YAuSnS3 [Pnma], at T = 300 K / r2SCAN meta-GGA / phonon frequency below which 50% of the heat is carried 30 cm^-1 / phonon frequency below which 90% of the heat is carried 111 cm^-1
In3PS3 [Pmn21], at 300 K / r²SCAN+rVV10 / phonon frequency below which 50% of the heat is carried 43 cm^-1 / phonon frequency below which 90% of the heat is carried 89 cm^-1
Ruddlesden-Popper SrSm2Al2O7, at T = 300 K / r2SCAN meta-GGA / phonon frequency below which 50% of the heat is carried 80 cm^-1 / phonon frequency below which 90% of the heat is carried 459 cm^-1
CsMn(CN)3 [Fm-3m], at 600 K / r2SCAN meta-GGA / phonon frequency below which 50% of the heat is carried 117 cm^-1
ZnAlCr4S8 [F-43m], at 600 K / r2SCAN meta-GGA / phonon frequency below which 50% of the heat is carried 57 cm^-1 / phonon frequency below which 90% of the heat is carried 153 cm^-1
Ba2ScGaSe5 [Cmc2_1], at T = 300 K / r²SCAN+rVV10 / phonon frequency below which 50% of the heat is carried 38 cm^-1 / phonon frequency below which 90% of the heat is carried 105 cm^-1
K3Cr11S18 [C2/m], at T = 300 K / r2SCAN meta-GGA / phonon frequency below which 50% of the heat is carried 78 cm^-1 / phonon frequency below which 90% of the heat is carried 182 cm^-1
OsSbS [P21/c], at 600 K / r2SCAN meta-GGA / phonon frequency below which 50% of the heat is carried 74 cm^-1 / phonon frequency below which 90% of the heat is carried 136 cm^-1
trivanadium heptoxide (V3O7) [Pmmn], at T = 600 K / r²SCAN+U+rVV10 / phonon frequency below which 50% of the heat is carried 82 cm^-1 / phonon frequency below which 90% of the heat is carried 442 cm^-1
MgFe(CO3)2 [P-1], at T = 300 K / r²SCAN+U / phonon frequency below which 50% of the heat is carried 118 cm^-1 / phonon frequency below which 90% of the heat is carried 255 cm^-1
MgFeCr4O8 [Cm], at T = 600 K / r²SCAN+U / phonon frequency below which 50% of the heat is carried 70 cm^-1 / phonon frequency below which 90% of the heat is carried 243 cm^-1
Na5Dy4Si4O16F [I-4], at 300 K / r2SCAN meta-GGA / phonon frequency below which 50% of the heat is carried 51 cm^-1 / phonon frequency below which 90% of the heat is carried 209 cm^-1
As2Se3 [P-1], at 300 K / r²SCAN+rVV10 / phonon frequency below which 50% of the heat is carried 25 cm^-1 / phonon frequency below which 90% of the heat is carried 94 cm^-1
Zr2Te [Pnma], at T = 600 K / r2SCAN meta-GGA / phonon frequency below which 50% of the heat is carried 49 cm^-1 / phonon frequency below which 90% of the heat is carried 118 cm^-1
Sr3BCNCl2 [Pnma], at T = 300 K / r2SCAN meta-GGA / phonon frequency below which 50% of the heat is carried 60 cm^-1 / phonon frequency below which 90% of the heat is carried 176 cm^-1
gallium orthoarsenate (GaAsO4) [I4_1md], at T = 600 K / r2SCAN meta-GGA / phonon frequency below which 50% of the heat is carried 105 cm^-1 / phonon frequency below which 90% of the heat is carried 284 cm^-1
LiGeBO4 [I-4], at 300 K / r2SCAN meta-GGA / phonon frequency below which 50% of the heat is carried 86 cm^-1 / phonon frequency below which 90% of the heat is carried 168 cm^-1
InSbS4 [Imma], at T = 300 K / r2SCAN meta-GGA / phonon frequency below which 50% of the heat is carried 37 cm^-1 / phonon frequency below which 90% of the heat is carried 77 cm^-1
Ca2ThSi8O20 [I422], at T = 300 K / r2SCAN meta-GGA / phonon frequency below which 90% of the heat is carried 614 cm^-1
BiAsSe [Pnma], at 300 K / r²SCAN+rVV10 / phonon frequency below which 50% of the heat is carried 41 cm^-1 / phonon frequency below which 90% of the heat is carried 170 cm^-1
zinc iodate (Zn(IO3)2) [P2_1], at T = 600 K / r2SCAN meta-GGA / phonon frequency below which 50% of the heat is carried 39 cm^-1 / phonon frequency below which 90% of the heat is carried 129 cm^-1
SrAlSiN3 [P2_1], at T = 300 K / r2SCAN meta-GGA / phonon frequency below which 50% of the heat is carried 65 cm^-1 / phonon frequency below which 90% of the heat is carried 319 cm^-1
Gd2CF2 [P-3m1], at 600 K / r2SCAN meta-GGA / phonon frequency below which 50% of the heat is carried 67 cm^-1 / phonon frequency below which 90% of the heat is carried 239 cm^-1
La2ZrSe5 [Pnma], at T = 600 K / r²SCAN+rVV10 / phonon frequency below which 50% of the heat is carried 42 cm^-1 / phonon frequency below which 90% of the heat is carried 122 cm^-1
CaMnSn [P4/nmm], at T = 600 K / r2SCAN meta-GGA / phonon frequency below which 50% of the heat is carried 51 cm^-1 / phonon frequency below which 90% of the heat is carried 138 cm^-1
monoclinic MnSb2S4 [C2/m], at T = 300 K / r²SCAN+rVV10 / phonon frequency below which 50% of the heat is carried 37 cm^-1 / phonon frequency below which 90% of the heat is carried 120 cm^-1
TmCuS2 [Pnma], at T = 300 K / r2SCAN meta-GGA / phonon frequency below which 50% of the heat is carried 37 cm^-1 / phonon frequency below which 90% of the heat is carried 99 cm^-1
Ca3PN [Pnma], at 600 K / r2SCAN meta-GGA / phonon frequency below which 50% of the heat is carried 68 cm^-1 / phonon frequency below which 90% of the heat is carried 364 cm^-1
α-tungsten monoboride [I4_1/amd], at T = 300 K / r2SCAN meta-GGA / phonon frequency below which 50% of the heat is carried 103 cm^-1 / phonon frequency below which 90% of the heat is carried 159 cm^-1
Mg6Ge2Si [Immm], at 300 K / r2SCAN meta-GGA / phonon frequency below which 50% of the heat is carried 80 cm^-1 / phonon frequency below which 90% of the heat is carried 211 cm^-1
DyP5 [P21/m], at 600 K / r2SCAN meta-GGA / phonon frequency below which 50% of the heat is carried 52 cm^-1 / phonon frequency below which 90% of the heat is carried 137 cm^-1
AgInCr4Se8 [F-43m], at T = 600 K / r2SCAN meta-GGA / phonon frequency below which 50% of the heat is carried 32 cm^-1 / phonon frequency below which 90% of the heat is carried 99 cm^-1